Computed values

At the PET-OMat-S (machine-learned potential) level, ordered PbSi1.5Ge2.5 [Cm] shows a cell volume V of 518.5 Å³ and a number of atoms in the cell of 20.

At the PBE level, SrZnSi2O6 [C2/c] shows a conventional cell volume of 483.6 Å³ and a number of formula units Z of 4.

At the PBE+U level, FeCrO3 [R3c] shows a volume of the conventional unit cell (hexagonal axes, Z = 6) of 306.9 Å³.

According to PET-OMat-S (machine-learned potential), MgTl2SiSe4 [I-42m] has a unit cell volume (Z = 2) of 445.2 Å³.

According to PBEsol, Zr3TiV8N4 [I4mm] has a unit-cell volume of 398.8 Å³ and a number of formula units Z of 2.

At the PET-OMat-S (machine-learned potential) level, InGaCdO4 [R3m] shows a cell volume V (hexagonal axes) of 279.6 Å³ and a number of formula units Z of 3.

According to SevenNet-0 (machine-learned potential), ordered Si2.5Ge0.5P4 [Pm] has a volume of the conventional unit cell of 297.5 Å³ and a number of atoms in the cell of 14.

According to rVV10, ordered MoS0.5Se1.5 [C2/m] has a cell volume (24 atoms) of 496.4 Å³.

According to LDA, CaGeN2 [P212121] has a volume of the conventional unit cell of 199.4 Å³ and a number of formula units Z of 4.

At the r2SCAN level, NaScSe2 [R-3m] shows a unit-cell volume (hexagonal axes) of 275.7 Å³ and a number of formula units Z of 3.

According to LDA, cubic boron nitride has a unit cell volume (Z = 4) of 46.06 Å³.

At the PBEsol level, ordered Na0.8Li0.2F [R-3m] shows a conventional cell volume (hexagonal axes, 30 atoms) of 348.6 Å³ and a volume per atom of 11.62 Å³.

At the r2SCANh level, Ba3Hf2O7 [I4/mmm] shows a volume of the conventional unit cell of 378.2 Å³ and a number of formula units Z of 2.

According to r2SCAN, SrLaAgZn [P4mm] has a conventional cell volume (4 atoms) of 113.6 Å³.

According to PBE, CaNi5 [P6/mmm] has a unit cell volume (Z = 1) of 83.11 Å³.

At the r2SCAN+rVV10 level, GeInSbS4 [R3m] shows a unit cell volume (hexagonal axes, 21 atoms) of 478.5 Å³.

At the SCAN level, melilite-type Sr2CdGe2OS6 shows a unit cell volume (24 atoms) of 576.0 Å³.

At the r2SCAN level, Ti2CuH2 [I4/mmm] shows a unit cell volume of 100.0 Å³, a number of formula units Z of 2 and a volume per atom of 10.00 Å³.

At the PBEsol level, HfZrIr2Co2In2 [P-4m2] shows a cell volume of 127.6 Å³, a number of atoms in the cell of 8 and a volume per atom of 15.95 Å³.

According to r2SCAN, NbCu2Ir [P4/mmm] has a conventional cell volume (4 atoms) of 55.82 Å³.

According to PET-OMat-S (machine-learned potential), Sr3SnS [Pm-3m] has a unit cell volume of 181.6 Å³ and a number of atoms in the cell of 5.

According to PBEsol, NbMo2 [I4/mmm] has a cell volume (Z = 2) of 95.98 Å³.

According to BLYP, stannite Cu2ZnGeSe4 [I-42m] has a volume of the conventional unit cell of 386.4 Å³ and a number of formula units Z of 2.

According to PET-MAD-S 1.6+D3(BJ) (machine-learned potential), KNa2VSe4 [I-42m] has a volume of the unit cell of 451.4 Å³ and a number of atoms in the cell of 16.

According to r2SCAN, Na3AgCd2Bi2O [Immm] has a conventional cell volume (18 atoms) of 408.1 Å³.

At the PBE level, Al4Sb2AsP [P-42m] shows a cell volume V of 207.7 Å³ and a number of formula units Z of 1.

At the SevenNet-l3i5 (machine-learned potential) level, NbMo2CrN2 [P4mm] (remark: doubtful: it relaxed to a cell whose proportions differ from the given one's by over 8%) shows a unit-cell volume (Z = 1) of 72.06 Å³.

At the r2SCAN level, Ir4CuAl3 [Fmmm] shows a volume of the unit cell of 424.4 Å³ and a number of atoms in the cell of 32.

According to LAK, c-boron monophosphide has a unit-cell volume (8 atoms) of 94.47 Å³.

According to EAM (force field), Ag7Cu2 [I4/mmm] has a unit cell volume (Z = 2) of 290.7 Å³.

At the HSE06+D3(BJ) level, TaHfSe4 [P2/m] shows a unit cell volume of 130.2 Å³, a number of atoms in the cell of 6 and a volume per atom of 21.70 Å³.

At the r2SCAN+D3(BJ) level, tantalum(V) oxide (Ta2O5) [C2/m] shows a conventional cell volume of 193.4 Å³, a number of atoms in the cell of 14 and a volume per atom of 13.81 Å³.